Computed values

SevenNet-l3i5 (machine-learned potential) run on Ca4Ga6O13 (space group I-43m) finished: volume of the unit cell (46 atoms) = 749.4 Å³
PET-MAD-S 1.6 (machine-learned potential) run on HfTi2Ga (space group P4/mmm) finished: unit cell volume = 69.46 Å³, number of atoms in the cell = 4
LDA+U run on AuVO3 (space group R-3) finished: cell volume V (hexagonal axes) = 348.3 Å³, number of atoms in the cell = 30
WC run on wurtzite cadmium selenide finished: unit cell volume (Z = 2) = 114.9 Å³, volume per atom = 28.72 Å³
HSE06 hybrid DFT run on PrAs (praseodymium arsenide) (space group Fm-3m) finished: volume of the conventional unit cell = 224.6 Å³, number of formula units Z = 4, volume per atom = 28.08 Å³
r2SCAN meta-GGA run on VFeP (space group Pnma) finished: unit-cell volume = 135.2 Å³, number of atoms in the cell = 12
r2SCAN meta-GGA run on Y2TiO5 (space group Cmc21) finished: cell volume V (32 atoms) = 465.9 Å³, volume per atom = 14.56 Å³
DFT-LDA run on ZnAl2SnAs4 (space group I-42m) finished: volume of the conventional unit cell = 372.1 Å³, number of formula units Z = 2